Computed values

| compound | space group | case | functional | result |
|---|---|---|---|---|
| Ga4CdSb4Se | R3m, No. 160 | temperature: 600 K | r2SCAN+rVV10 | 50% thermal conductivity accumulation frequency at 100 nm grain size 56 1/cm; 90% thermal conductivity accumulation frequency at 100 nm grain size 104 1/cm |
| TiSe2O6 | P2_1/c, No. 14 | temperature: 300 K | r2SCAN meta-GGA | 50% thermal conductivity accumulation frequency at 100 nm grain size 83 1/cm; 90% thermal conductivity accumulation frequency at 100 nm grain size 364 1/cm |
| ilmenite SnCdO3 | - | temperature: 300 K | r2SCAN meta-GGA | 50% thermal conductivity accumulation frequency at 100 nm grain size 72 1/cm; 90% thermal conductivity accumulation frequency at 100 nm grain size 181 1/cm |
| CrPt2Se6 | C2/m, No. 12 | temperature: 600 K | r2SCAN+rVV10 | 50% thermal conductivity accumulation frequency at 100 nm grain size 57 1/cm; 90% thermal conductivity accumulation frequency at 100 nm grain size 101 1/cm |
| GdY3O6 | C2 | at 300 K | r2SCAN meta-GGA | 50% thermal conductivity accumulation frequency at 100 nm grain size 68 1/cm; 90% thermal conductivity accumulation frequency at 100 nm grain size 158 1/cm |
| CoNaPO4 | P2_1/c, No. 14 | temperature: 300 K | r2SCAN+U | 50% thermal conductivity accumulation frequency at 100 nm grain size 48 1/cm |
| Gd2Si2O7 | P4_12_12, No. 92 | temperature: 600 K | r2SCAN meta-GGA | 50% thermal conductivity accumulation frequency at 100 nm grain size 63 1/cm; 90% thermal conductivity accumulation frequency at 100 nm grain size 147 1/cm |
| Au6Cs4S5 | P31m, No. 157 | temperature: 300 K | r2SCAN+rVV10 | 50% thermal conductivity accumulation frequency at 100 nm grain size 20 1/cm; 90% thermal conductivity accumulation frequency at 100 nm grain size 46 1/cm |
| MgS | P6_3mc, No. 186 | temperature: 600 K | r2SCAN meta-GGA | 50% thermal conductivity accumulation frequency at 100 nm grain size 115 1/cm; 90% thermal conductivity accumulation frequency at 100 nm grain size 219 1/cm |
| Cu3In2(PO4)4 | P21/c | at 600 K | r2SCAN meta-GGA | 50% thermal conductivity accumulation frequency at 100 nm grain size 54 1/cm; 90% thermal conductivity accumulation frequency at 100 nm grain size 133 1/cm |
| CuLa2P2O | C2/m, No. 12 | temperature: 600 K | r2SCAN meta-GGA | 50% thermal conductivity accumulation frequency at 100 nm grain size 63 1/cm; 90% thermal conductivity accumulation frequency at 100 nm grain size 152 1/cm |
| NbLa2KO6 | C2/m, No. 12 | temperature: 300 K | r2SCAN meta-GGA | 50% thermal conductivity accumulation frequency at 100 nm grain size 62 1/cm; 90% thermal conductivity accumulation frequency at 100 nm grain size 228 1/cm |